We ran r2SCAN on the 121Sb Mössbauer spectrum of Pd6Cu5Sb (Cmmm) and found that its Sb IS vs. InSb is 1.96 mm/s, its quadrupole coupling eQV_zz at the Sb site is 3.09 mm/s, its Vzz(Sb) is -7.05 ×10²¹ V/m² and its EFG asymmetry parameter η at the Sb site is 0.11.

When Sb-121 Moessbauer spectrometry of AuSb2Se (C2/m, #12) is calculated with r2SCAN, the Sb IS vs. InSb is -3.54 mm/s, the quadrupole coupling eQV_zz at the Sb site is -2.40 mm/s, the Vzz(Sb) is 5.46 ×10²¹ V/m² and the EFG asymmetry parameter η at the Sb site is 0.01.

We ran r2SCAN on Sb-121 Moessbauer spectrometry of SbP5O14 (Pnma, #62) and found that its Sb IS vs. InSb is -12.78 mm/s, its quadrupole coupling eQV_zz at the Sb site is -2.24 mm/s, its Vzz(Sb) is 5.10 ×10²¹ V/m² and its EFG asymmetry parameter η at the Sb site is 0.29.

When Sb-121 Moessbauer spectrometry of LiCaSbCl6 (P-31c, #163) is calculated with r2SCAN+rVV10, the Sb IS vs. InSb is -10.84 mm/s, the quadrupole coupling eQV_zz at the Sb site is 0.18 mm/s, the Vzz(Sb) is -0.41 ×10²¹ V/m² and the EFG asymmetry parameter η at the Sb site is 0.00.

We ran r2SCAN+rVV10 on Sb-121 Moessbauer spectrometry of CuSbSe2 (R3m, #160) and found that its Sb IS vs. InSb is -6.37 mm/s and its quadrupole coupling eQV_zz at the Sb site is -0.02 mm/s.

We ran r2SCAN+rVV10 on Sb-121 Moessbauer spectrometry of Ga4Sb3As (P-43m, #215) and found that its Sb IS vs. InSb is 0.84 mm/s, its quadrupole coupling eQV_zz at the Sb site is 1.16 mm/s, its Vzz(Sb) is -2.65 ×10²¹ V/m² and its EFG asymmetry parameter η at the Sb site is 0.00.

We ran r2SCAN on Sb-121 Moessbauer spectrometry of SrRh2Sb2 (C2/m, #12) and found that its Sb IS vs. InSb is 0.93 mm/s, its quadrupole coupling eQV_zz at the Sb site is -10.14 mm/s, its Vzz(Sb) is 23.1 ×10²¹ V/m² and its EFG asymmetry parameter η at the Sb site is 0.12.

When the 121Sb Mössbauer spectrum of LaAuSbS (R-3m) is calculated with r2SCAN+rVV10, the Sb IS vs. InSb is -0.48 mm/s, the quadrupole coupling eQV_zz at the Sb site is -7.70 mm/s, the Vzz(Sb) is 17.6 ×10²¹ V/m² and the EFG asymmetry parameter η at the Sb site is 0.00.

When Sb-121 Moessbauer spectrometry of HgSb2F12 (P-1, #2) is calculated with r2SCAN+rVV10, the Sb IS vs. InSb is 9.74 mm/s, the quadrupole coupling eQV_zz at the Sb site is -1.79 mm/s, the Vzz(Sb) is 4.08 ×10²¹ V/m² and the EFG asymmetry parameter η at the Sb site is 0.23.

When the 121Sb Mössbauer spectrum of AgGe2SbTe4 (Fmm2) is calculated with r2SCAN+rVV10, the Sb IS vs. InSb is -4.83 mm/s, the quadrupole coupling eQV_zz at the Sb site is 2.25 mm/s, the Vzz(Sb) is -5.14 ×10²¹ V/m² and the EFG asymmetry parameter η at the Sb site is 0.75.

We ran r2SCAN on Sb-121 Moessbauer spectrometry of Pb6Sb2O13 (Imm2, #44) and found that its Sb IS vs. InSb is 8.05 mm/s, its quadrupole coupling eQV_zz at the Sb site is -3.02 mm/s, its Vzz(Sb) is 6.88 ×10²¹ V/m² and its EFG asymmetry parameter η at the Sb site is 0.29.

We ran r2SCAN+rVV10 on the 121Sb Mössbauer spectrum of CuSnSbTe3 (P21/m) and found that its Sb IS vs. InSb is -5.72 mm/s, its quadrupole coupling eQV_zz at the Sb site is 1.30 mm/s, its Vzz(Sb) is -2.96 ×10²¹ V/m² and its EFG asymmetry parameter η at the Sb site is 0.18.

We ran r2SCAN on Sb-121 Moessbauer spectrometry of FeTiSbO6 (P-31c, #163) and found that its Sb IS vs. InSb is 8.08 mm/s, its quadrupole coupling eQV_zz at the Sb site is -1.70 mm/s, its Vzz(Sb) is 3.88 ×10²¹ V/m² and its EFG asymmetry parameter η at the Sb site is 0.00.

When the 121Sb Mössbauer spectrum of Y4SbAs2Te (P2/m) is calculated with r2SCAN+rVV10, the Sb IS vs. InSb is 1.59 mm/s, the quadrupole coupling eQV_zz at the Sb site is 0.38 mm/s, the Vzz(Sb) is 0.88 ×10²¹ V/m² and the EFG asymmetry parameter η at the Sb site is 1.

We ran r2SCAN+rVV10 on the 121Sb Mössbauer spectrum of BaCdSbH (P4/nmm) and found that its Sb IS vs. InSb is 0.35 mm/s, its quadrupole coupling eQV_zz at the Sb site is -1.41 mm/s, its Vzz(Sb) is 3.22 ×10²¹ V/m² and its EFG asymmetry parameter η at the Sb site is 0.00.

We ran r2SCAN on Sb-121 Moessbauer spectrometry of AgAu6Sb (Fmmm, #69) and found that its Sb IS vs. InSb is -3.40 mm/s, its quadrupole coupling eQV_zz at the Sb site is 3.44 mm/s, its Vzz(Sb) is -7.84 ×10²¹ V/m² and its EFG asymmetry parameter η at the Sb site is 0.39.